{"formula": "CaRh2GeSi", "sg": "P4/nmm", "xc": "r2SCAN", "real relative permittivity (n² − k²) at 633 nm": -8.9, "imaginary part of the dielectric function at 633 nm": 12}
{"formula": "Cd6S2SeTe3", "sg": "Cm", "case": "under biaxial strain of +2% in the (001) plane, other dimensions fixed", "xc": "HSE06", "computed minimum vertical band gap [eV]": 1.200}
{"formula": "BaMg2O3", "sg": "Immm", "xc": "G₀W₀@r2SCAN (with r2SCAN's spin-orbit coupling added)", "computed spin-orbit-corrected G0W0 minimum direct gap [eV]": 5.88, "computed direct QP gap minus fundamental QP gap (G_0W_0, SOC included) [eV]": 0.24}
{"formula": "Ta2Co2Au", "sg": "P4/mbm", "xc": "r2SCAN", "principal component of the electric field gradient at the tantalum site [×10²¹ V/m²]": 19.1, "abs(CQ) for Ta [MHz]": 1465, "position of the highest-frequency peak in the tantalum NQR spectrum [MHz]": 307, "principal component of the electric field gradient at the cobalt site [×10²¹ V/m²]": 6.10, "electric field gradient asymmetry η at the cobalt nucleus": 0.33}
{"formula": "V5WMn6", "sg": "Cmmm", "xc": "r2SCAN", "V 3d orbital occupancy per atom": 3.9, "normalized first moment of the occupied V 3d projected density of states about EF [eV]": -1.98, "W 5d orbital occupancy per atom": 5.1, "normalized first moment of the occupied W 5d projected density of states about EF [eV]": -2.97, "Mn 3d orbital occupancy per atom": 5.8, "normalized first moment of the occupied Mn 3d projected density of states about EF [eV]": -2.52}
{"formula": "Cs2CaCdBi2", "sg": "P-4m2", "xc": "N12", "lowest Γ-point phonon frequency excluding acoustic modes (imaginary reported as negative) [cm-1]": 40.88}
{"formula": "C4H20Cl4CoN2O4", "sg": "P-1", "xc": "r2SCAN+U+rVV10", "electron effective mass mn* (density of states) [m₀]": 13, "effective DOS Nc (T = 300 K) [cm⁻³]": 1.2e+21, "gap to the next-higher conduction band in the same spin channel [eV]": 0.88, "ΔE from CBM to opposite-spin CBM [eV]": 1.45, "effective mass of a hole (m*h) [m₀]": 5.3, "density of states effective mass of holes [m₀]": 7.7}
{"formula": "Tl2Cu3RuF12", "sg": "C2/m", "xc": "r2SCAN", "electron effective mass mn* (density of states) [m₀]": 4.7, "effective DOS Nc (T = 300 K) [cm⁻³]": 2.6e+20, "gap to the next-higher conduction band in the same spin channel [eV]": 0.16, "ΔE from CBM to opposite-spin CBM [eV]": 0.47, "effective mass of a hole (m*h) [m₀]": 24, "density of states effective mass of holes [m₀]": 13}